{"compound": "Cs2SnI2Cl4", "space_group": "I4/mmm", "method": "r2SCAN+rVV10", "computed minimum vertical gap between the valence and conduction bands [eV]": 1.54, "computed band gap including spin-orbit coupling [eV]": 1.32}
{"compound": "Sr2Ag2BiSb", "space_group": "P-6m2", "method": "DFT-HSE06", "computed minimum vertical gap between the valence and conduction bands [eV]": 0.21, "computed band gap including spin-orbit coupling [eV]": 0.00}